First-principles data

[full matrix elements in PBEsol, on HSE06's bands] rhombohedral Rb2GeTeO6 (R3): hole mobility calculated with full matrix elements = 0.6 cm²/(V s)
[full matrix elements in PBEsol, on HSE06's bands] trigonal AgScSe2 (P-3m1), carriers: holes: hole mobility calculated with full matrix elements = 160 cm²/(V s)